First-principles data

When Ag5Sb2Ni3O10 (space group P-1) is calculated with PBE+U, the unit cell volume (Z = 1) is 263.4 Å³.

We ran r2SCAN on ZnSnF4 (space group P213) and found that its unit cell volume (24 atoms) is 372.0 Å³.

When CuBeO2 (space group P42/mmc) is calculated with r²SCAN+U, the unit cell volume (8 atoms) is 69.68 Å³.

When MgCd3S4 (space group Pmm2) is calculated with r2SCAN, the unit cell volume is 197.3 Å³ and the number of atoms in the cell is 8.